Computed values

When Hᵢ in amorphous O₆₀Al₄₀ (mean across sites) is calculated with HSE06 (remark: this method failed its lab check; a learned potential made the glass), the effective correlation energy U (charge 0) is -3.26 eV.